r2SCAN+rVV10 gives La2PdSb2 in P6_3mc a reflectance (450 nm) of 37 %, a reflectance (550 nm) of 38 %, a reflectance (633 nm) of 41 % and a reflectance (650 nm) of 42 %.
r2SCAN+rVV10 gives thallium hexachlorostannate in Fm-3m an energy above hull of 0.0 meV/atom, a cohesive energy of 3.09 eV/atom, a density of 5.11 g/cm³ and a formation energy with spin-orbit coupling of -1.264 eV/atom.
r2SCAN+U gives nickel fluorosilicate in P-31c a mean Bader basin volume (Ni) of 8.9 Å³, a mean Bader basin volume (Si) of 2.3 Å³ and a mean Bader basin volume (F) of 11.9 Å³.
HSE06+SOC predicts that CB electrons in B1 cesium iodide has a Seebeck coefficient at 300 K (doping 1e+18 per cm³) of -356 μV/K, a Seebeck coefficient at 300 K (doping 1e+19 per cm³) of -171 μV/K and a Seebeck coefficient at 300 K (doping 1e+20 per cm³) of -50 μV/K.
r2SCAN+rVV10 gives Ca2Zn2I in P6_3/mmc a field gradient Vzz (Ca) of 0.54 ×10²¹ V/m², a field gradient's asymmetry (Ca) of 0.00, a quadrupole coupling size (Ca) of 0.536 MHz, a highest NQR line (Ca) of 0.115 MHz, a field gradient Vzz (Zn) of 3.64 ×10²¹ V/m² and a field gradient's asymmetry (Zn) of 0.00.
hybrid DFT (HSE06) predicts that Ca2PtAuN in P4/mmm has a calculated band gap with spin-orbit coupling of 0.00 eV.
DFT (r2SCAN) predicts that RbMg6(BF4)F12 in C2/m has a mean surface energy of the equilibrium shape of 0.22 J/m², a share of the equilibrium shape on its main form of face of 75 %, a flatness of the equilibrium shape of 4.99, an elongation of the equilibrium shape of 1.29 and a formation energy of a 5 nm particle of -3.614 eV per atom.
r2SCAN+U predicts that vanadyl molybdate in Cm has a calculated band gap of 1.3 eV. Experimentally, VMoO5 (P4/n) has an optical gap of 0.9 eV (direct allowed extrapolation, lower of two edges, photoacoustic spectroscopy).
r2SCAN+rVV10 gives C14H13N3O7 in P-1 a nearest neighbours (H–N) of 1.03 Å, a nearest neighbours (H–O) of 1.03 Å, a nearest neighbours (C–H) of 1.08 Å, a nearest neighbours (C–O) of 1.22 Å, a nearest neighbours (O–N) of 1.23 Å and a nearest neighbours (C–C) of 1.37 Å.
PET-OMat-S (machine-learned potential) predicts that ZrNi2Sb2 in I4/mmm has a shear modulus (Hill average) of 25.01 GPa, a Young's modulus (Hill average) of 70.04 GPa, an elastic constant C11 of 158.9 GPa, an elastic constant C12 of 97.64 GPa, an elastic constant C13 of 98.20 GPa and an elastic constant C33 of 145.4 GPa.
DFT (LDA) predicts that WMoPd4 in P4/mmm ([001], [110] shear strain component = +4.5%) has a density of states within about 0.2 eV of the Fermi level of 0.728 states/eV per atom, an energy relative to the unstrained cell of 12.25 meV/atom and a shear stress of 6.061 GPa.
r2SCAN with independent particles and HSE06's gap, at long wavelengths predicts that Ca2Hf5O12 in P1 has a long-wave birefringence by independent particles of 0.042 and a long-wave refractive index by independent particles of 1.98.
r2SCAN+rVV10 predicts that C10H11NO4 in P-1 has a nearest neighbours (H–O) of 1.01 Å, a nearest neighbours (C–H) of 1.08 Å, a nearest neighbours (C–O) of 1.21 Å, a nearest neighbours (C–C) of 1.34 Å and a nearest neighbours (C–N) of 1.38 Å.
r2SCAN+rVV10 gives osmium hexafluoride in Pnma a vibrational free energy (50 K) of 56 meV/atom, a vibrational free energy (100 K) of 52 meV/atom, a vibrational free energy (200 K) of 37 meV/atom, a vibrational free energy (298 K) of 13 meV/atom, a vibrational free energy (600 K) of -99 meV/atom and a vibrational free energy (1000 K) of -302 meV/atom.
BLYP gives diplatinum silicide in I4/mmm (-2.4% biaxial strain parallel to (100)) a lowest optical phonon at the zone centre (negative if imaginary) of 121.7 cm⁻¹.
DFT (r2SCAN) gives NaBa3Y3Si6O20 in Ama2 an elastic constant (C11) of 193 GPa, an elastic constant (C12) of 71.7 GPa, an elastic constant (C13) of 51.2 GPa, an elastic constant (C22) of 156 GPa, an elastic constant (C23) of 56.2 GPa and an elastic constant (C33) of 156 GPa.
DFT (r2SCAN) gives the ε-diiron nitride(10-10) surface in P-31m (terminated by a half layer of Fe2N, with Fe2N and Fe2N beneath) a tensile surface stress averaged over directions of 1.0 N/m.
DFT (r2SCAN) predicts that Mg4ZnO5 in C2/m (at 300 kelvin) has a median free path (heat carriers) of 53 nm, a median speed (heat carriers) of 5.0 km/s and a median lifetime (heat carriers) of 11 ps.
r2SCAN+rVV10 predicts that the NbSe2/single-layer MoS2 contact has a unrelaxed work of separation of 0.306 J/m², a spacing of 3.35 Å, a work function of the contact of 5.79 eV and a change of vacuum level on adding the sheet of -0.157 eV.
r2SCAN+rVV10 predicts that ZnGaPO in P2_1 (NM calculation) has a density of 4.76 g/cm³ and a cohesive energy of 3.83 eV/atom.
r2SCAN's bands fitted to HSE06's (with spin-orbit coupling) predicts that KTlIn2TeSe3 in P2_1 (temperature: 600, bands: hse06, carriers: electrons, doping: 19) has a band gap of the bands used, in HSE06 with spin-orbit coupling of 2.27 eV.
strained cells' levels (r2SCAN, without spin-orbit coupling) gives cubic antiperovskite Ca3PN a holes' deformation potential of 2.6 eV.
DFT (PBEsol) gives CoMo4S8 in P3m1 a density of 5.33 g/cm³, an energy above competing phases of 37 meV/atom and a states at Fermi level of 0.22 per eV per atom.
DFT (r2SCAN) predicts that Y2Ag5Al5 in Pmmm has an interband ε2 (3 eV) of 17 and an interband ε2 (5 eV) of 6.3.
DFT (r2SCAN) predicts that Sc2Ir3In in P-3m1 has a permittivity at 633 nm (ε1) of -4.5 and a permittivity at 633 nm (ε2) of 18.
DFT (r2SCAN) predicts that the ScZr2Ru3(100) surface in P4/mmm (terminated by 3 Ru, with ScZr2 beneath) has a work function of 4.1 eV.
HSE06+D3 gives SbGaO3 in P4mm a calculated band gap of 2.0 eV.
r2SCAN+U gives MgMn2(PO4)2F2 in P1 an energy above hull of 74 meV/atom and a density of 3.40 g/cm³.
DFT (r2SCAN) gives TaNb3Mo4 in Pmmm an absorption of a small sphere in water (400 to 700 nm) of 12 μm²/μm³ and an absorption of a small sphere in water (700 to 1350 nm) of 3.8 μm²/μm³.
r2SCAN+U+rVV10 gives CsV3Br12 in R3c a mean Bader basin volume (Cs) of 38.6 Å³, a mean Bader basin volume (V) of 11.1 Å³ and a mean Bader basin volume (Br) of 40.7 Å³.
r2SCAN+U and HSE06 predicts that FeIn(AsO4)2 in I-4m2 has a highest polar longitudinal frequency of 951 cm-1.
strained cells' stresses (r2SCAN+rVV10) predicts that Cd2AuGaTe4 in I-42m (temperature: 300, bands: hse06, carriers: electrons, doping: 19) has a longitudinal modulus, as AMSET was given it of 71 GPa.